{"compound": "HfGe₂F₈", "space_group": "No. 12", "method": "r²SCAN+rVV10 and r²SCAN", "strongest infrared line [cm-1]": 54, "strongest infrared line's intensity [km/mol]": 1097, "total infrared intensity [km/mol]": 4571, "highest polar longitudinal frequency [cm-1]": 620}
{"compound": "AgCoF5", "space_group": "C2/c", "method": "r²SCAN+U and HSE06", "strongest infrared line [cm-1]": 550, "strongest infrared line's intensity [km/mol]": 1121, "total infrared intensity [km/mol]": 2752, "highest polar longitudinal frequency [cm-1]": 689}
{"compound": "Na₂AgF₄", "space_group": "No. 14", "method": "r²SCAN and HSE06", "strongest infrared line [cm-1]": 409, "strongest infrared line's intensity [km/mol]": 258, "total infrared intensity [km/mol]": 1120, "highest polar longitudinal frequency [cm-1]": 496}
{"compound": "In7AlP8", "space_group": "F-43m", "method": "r²SCAN+rVV10 and r²SCAN", "strongest infrared line [cm-1]": 305, "strongest infrared line's intensity [km/mol]": 3949, "total infrared intensity [km/mol]": 6480, "highest polar longitudinal frequency [cm-1]": 398}
{"compound": "dittmarite-type KNiPO₄·H₂O", "method": "r²SCAN+U and HSE06", "strongest infrared line [cm-1]": 3543, "strongest infrared line's intensity [km/mol]": 1061, "total infrared intensity [km/mol]": 6266, "highest polar longitudinal frequency [cm-1]": 3570}
{"compound": "Dy₂Mo₂O₇", "space_group": "No. 88", "method": "r²SCAN+U and HSE06", "strongest infrared line [cm-1]": 380, "strongest infrared line's intensity [km/mol]": 2969, "total infrared intensity [km/mol]": 12850, "highest polar longitudinal frequency [cm-1]": 684}
{"compound": "AgCuGaF6", "space_group": "C2/c", "method": "r²SCAN and HSE06", "strongest infrared line [cm-1]": 412, "strongest infrared line's intensity [km/mol]": 364, "total infrared intensity [km/mol]": 1805, "highest polar longitudinal frequency [cm-1]": 576}
{"compound": "Cu₂FeCrO₄", "space_group": "No. 164", "method": "r²SCAN+U and HSE06", "strongest infrared line [cm-1]": 488, "strongest infrared line's intensity [km/mol]": 1888, "total infrared intensity [km/mol]": 4736, "highest polar longitudinal frequency [cm-1]": 750}
{"compound": "CaCoN", "space_group": "P4/mmm", "method": "r²SCAN+U and PBEsol+U", "strongest infrared line [cm-1]": 775, "strongest infrared line's intensity [km/mol]": 1580, "total infrared intensity [km/mol]": 2523, "highest polar longitudinal frequency [cm-1]": 864}
{"compound": "ZnFe₂F₆", "space_group": "No. 136", "method": "r²SCAN+U and HSE06", "strongest infrared line [cm-1]": 410, "strongest infrared line's intensity [km/mol]": 804, "total infrared intensity [km/mol]": 2118, "highest polar longitudinal frequency [cm-1]": 533}
{"compound": "TbAl₃(BO₃)₄", "space_group": "No. 155", "method": "r2SCAN", "strongest infrared line [cm-1]": 1256, "strongest infrared line's intensity [km/mol]": 4903, "total infrared intensity [km/mol]": 17855, "highest polar longitudinal frequency [cm-1]": 1469}
{"compound": "PtSnF6", "space_group": "C2/m", "method": "r²SCAN+rVV10 and r²SCAN", "strongest infrared line [cm-1]": 536, "strongest infrared line's intensity [km/mol]": 629, "total infrared intensity [km/mol]": 1770, "highest polar longitudinal frequency [cm-1]": 699}
{"compound": "Pb₂ZrTiO₆", "space_group": "No. 8", "method": "r2SCAN", "strongest infrared line [cm-1]": 210, "strongest infrared line's intensity [km/mol]": 2071, "total infrared intensity [km/mol]": 14764, "highest polar longitudinal frequency [cm-1]": 722}
{"compound": "AgCrHfS₄", "space_group": "No. 8", "method": "r²SCAN and PBEsol+U", "strongest infrared line [cm-1]": 207, "strongest infrared line's intensity [km/mol]": 609, "total infrared intensity [km/mol]": 2868, "highest polar longitudinal frequency [cm-1]": 360}
{"compound": "SrAgF₅", "space_group": "No. 15", "method": "r²SCAN and HSE06", "strongest infrared line [cm-1]": 475, "strongest infrared line's intensity [km/mol]": 662, "total infrared intensity [km/mol]": 2190, "highest polar longitudinal frequency [cm-1]": 579}
{"compound": "Ba2SrSc2O6", "space_group": "I4/mmm", "method": "r2SCAN", "strongest infrared line [cm-1]": 304, "strongest infrared line's intensity [km/mol]": 3664, "total infrared intensity [km/mol]": 9331, "highest polar longitudinal frequency [cm-1]": 662}
{"compound": "Ca12Al14O33", "space_group": "I-4", "method": "r2SCAN", "strongest infrared line [cm-1]": 838, "strongest infrared line's intensity [km/mol]": 3837, "total infrared intensity [km/mol]": 35477, "highest polar longitudinal frequency [cm-1]": 935}
{"compound": "La2SiO5", "space_group": "P21/c", "method": "r2SCAN", "strongest infrared line [cm-1]": 842, "strongest infrared line's intensity [km/mol]": 811, "total infrared intensity [km/mol]": 6648, "highest polar longitudinal frequency [cm-1]": 1024}
{"compound": "GeNb₂O₆", "space_group": "No. 146", "method": "r2SCAN", "strongest infrared line [cm-1]": 645, "strongest infrared line's intensity [km/mol]": 3459, "total infrared intensity [km/mol]": 17140, "highest polar longitudinal frequency [cm-1]": 959}
{"compound": "RbMnCl3·2H2O", "space_group": "P-1", "method": "r²SCAN+U and HSE06", "strongest infrared line [cm-1]": 3472, "strongest infrared line's intensity [km/mol]": 1635, "total infrared intensity [km/mol]": 6695, "highest polar longitudinal frequency [cm-1]": 3659}
{"compound": "TlCdCl₃", "space_group": "No. 62", "method": "r²SCAN+rVV10 and r²SCAN", "strongest infrared line [cm-1]": 170, "strongest infrared line's intensity [km/mol]": 129, "total infrared intensity [km/mol]": 758, "highest polar longitudinal frequency [cm-1]": 244}
{"compound": "Hf₂TiNi₄Sb₄", "space_group": "No. 121", "method": "r2SCAN", "strongest infrared line [cm-1]": 257, "strongest infrared line's intensity [km/mol]": 889, "total infrared intensity [km/mol]": 2839, "highest polar longitudinal frequency [cm-1]": 272}
{"compound": "Ge₂Se₃S", "space_group": "No. 8", "method": "r²SCAN+rVV10 and r²SCAN", "strongest infrared line [cm-1]": 244, "strongest infrared line's intensity [km/mol]": 468, "total infrared intensity [km/mol]": 1162, "highest polar longitudinal frequency [cm-1]": 415}
{"compound": "PdP2", "space_group": "C2/c", "method": "r2SCAN", "strongest infrared line [cm-1]": 290, "strongest infrared line's intensity [km/mol]": 118, "total infrared intensity [km/mol]": 278, "highest polar longitudinal frequency [cm-1]": 436}